Simulation summary

[DFT-r2SCAN] Ta4Cr3Fe [Pmmm, orthorhombic]: ΔE_hull = 68 meV/atom, E_coh per atom = 5.83 eV per atom, total DOS at the Fermi energy = 0.61 per eV per atom, bare electronic specific heat coefficient γ = 11.44 mJ/(mol K²), theoretical density = 13.31 g/cc, ΔE_f with SOC = 0.031 eV per atom
[r2SCAN+rVV10] Ca8As5S [I-4, tetragonal]: ΔE_hull = 28 meV/atom, E_coh per atom = 4.09 eV per atom, total DOS at the Fermi energy = 0.47 per eV per atom, bare electronic specific heat coefficient γ = 15.4 mJ/(mol K²), theoretical density = 3.50 g/cc